Simulation summary

Q: What does HSE06+D3 give for CuI (Cmcm)?
A: The unit cell volume (8 atoms) is 218.3 Å³.

Q: What does r2SCAN+rVV10 give for NaSr2GdTe4 (I4/mmm)?
A: The unit cell volume (16 atoms) is 550.6 Å³.

Task: estimate the PET-OMat-S (machine-learned potential) result for TaWC₂ (#123).
Answer: volume of the conventional unit cell 43.46 Å³ and number of formula units Z 1

Task: estimate the r2SCAN meta-GGA result for CuTlGe₂P₄ (#82).
Answer: cell volume V 334.7 Å³ and number of formula units Z 2

Q: What does DFT (PBEsol) give for Pt4S5Se3 (Cm)?
A: The unit cell volume (24 atoms) is 518.5 Å³.

Task: estimate the BEEF-vdW result for W₂VMoC₄ (#160).
Answer: unit cell volume (hexagonal axes, Z = 3) 243.7 Å³ and volume per atom 10.15 Å³

Q: What does r2SCAN meta-GGA give for SrAuIn₆ (#123)?
A: The unit cell volume (8 atoms) is 215.5 Å³.

Q: What does GFN1-xTB (tight binding) give for Ga₅PAs₄ (#160)?
A: The unit cell volume (hexagonal axes) is 710.5 Å³ and the number of atoms in the cell is 30.

Q: What does r2SCAN+D3(BJ) give for CuAgHgI₄ (#82)?
A: The unit cell volume (14 atoms) is 482.0 Å³.

Q: What does optPBE-vdW give for K2TlPBr6 (R-3)?
A: The unit cell volume (hexagonal axes, Z = 3) is 1091 Å³.

Q: What does PET-OMAD-S (machine-learned potential) give for NbTaTi₂Si₄ (#47)?
A: The volume of the conventional unit cell is 118.9 Å³ and the number of atoms in the cell is 8.

Q: What does LAK give for Hf₂Sn₂O (#123)?
A: The volume of the conventional unit cell is 100.6 Å³, the number of formula units Z is 1 and the volume per atom is 20.13 Å³.

Q: What does PBEsol+D3 give for LiLa₂CuO₂S₂ (#115)?
A: The unit-cell volume is 129.1 Å³ and the number of formula units Z is 1.

Task: estimate the DFT (PBEsol) result for HgZn₇S₈ (#156).
Answer: volume of the conventional unit cell 318.3 Å³ and number of atoms in the cell 16

Q: What does r2SCAN meta-GGA give for MnCo2As2 (P-3m1)?
A: The volume of the conventional unit cell (Z = 1) is 74.24 Å³.

Task: estimate the r2SCAN+U result for Ba2NiPdO5 (Pmma).
Answer: cell volume V 277.9 Å³ and number of atoms in the cell 18

Task: estimate the r2SCAN meta-GGA result for MgZr₈ (#139).
Answer: cell volume V 416.9 Å³ and number of formula units Z 2

Task: estimate the MACE-MPA-0 (machine-learned potential) result for Co₇Pt₆ (#166).
Answer: conventional cell volume (hexagonal axes) 515.9 Å³, number of atoms in the cell 39 and volume per atom 13.23 Å³

Task: estimate the DFT-LDA result for K₂PtP₂ (#63).
Answer: unit cell volume 481.2 Å³, number of formula units Z 4 and volume per atom 24.06 Å³

Q: What does r2SCAN meta-GGA give for LiMgPt₂ (#225)?
A: The unit cell volume (16 atoms) is 225.4 Å³ and the volume per atom is 14.09 Å³.

Q: What does PET-OMat-S (machine-learned potential) give for ScZn₃Ag₄ (#229)?
A: The unit cell volume (16 atoms) is 278.6 Å³ and the volume per atom is 17.41 Å³.

Q: What does EAM (force field) give for Ta6W (R-3)?
A: The unit cell volume (hexagonal axes, Z = 3) is 370.5 Å³.

Task: estimate the PET-OMat-S+D3(BJ) (machine-learned potential) result for La₂Al₂Se₃S (#8).
Answer: unit cell volume 375.2 Å³, number of formula units Z 2 and volume per atom 23.45 Å³

Task: estimate the DFT (PBE) result for Ni₁₅Al₄Ge (#123).
Answer: unit cell volume 225.4 Å³ and number of formula units Z 1

Q: What does DFT (PBEsol) give for Ba₂BiTaO₆ (#12)?
A: The unit cell volume is 313.3 Å³ and the number of atoms in the cell is 20.

Q: What does PET-OMat-S (machine-learned potential) give for orthorhombic tridymite (silica) (#20)?
A: The conventional cell volume (24 atoms) is 374.9 Å³.

Task: estimate the r2SCAN meta-GGA result for Na₂Sr(SO₄)₂ (#166).
Answer: cell volume (hexagonal axes) 475.0 Å³ and number of formula units Z 3

Task: estimate the MACE-MPA-0+D3(BJ) (machine-learned potential) result for La₄C₄SO₃ (#8).
Answer: unit cell volume (24 atoms) 454.9 Å³

Task: estimate the revPBE result for full-Heusler Ni2HfSn (Fm-3m).
Answer: volume of the conventional unit cell (16 atoms) 253.0 Å³

Q: What does r2SCAN+U+rVV10 give for LiZrVO₄ (#74)?
A: The cell volume V (Z = 4) is 324.2 Å³.

Task: estimate the DFT (PBEsol) result for CoPdZnO₄ (#74).
Answer: volume of the unit cell (28 atoms) 291.1 Å³

Q: What does r2SCAN+D3(BJ)-ATM give for cubic inverse perovskite Ca₃GeO?
A: The unit cell volume (5 atoms) is 102.7 Å³.